Calculated properties

Q: What does r2SCAN give for Cr2NiRh2 [C2/m]?
A: The magnetic moment is 0.00 μB per formula unit.

Task: estimate the r2SCAN+rVV10 result for monoclinic potassium lead cobalt oxide KPbCoO4 [P2/c, monoclinic].
Answer: magnetic moment 0.00 μB per formula unit

Q: What does r2SCAN+U give for triclinic Tl2Co(H2P2O7)2·2H2O [P-1, triclinic]?
A: The magnetic moment is 3.00 μB per formula unit.

Q: What does r2SCAN+rVV10 give for ZnSiAs2 [P-42c]?
A: The magnetic moment is 0.00 μB per formula unit.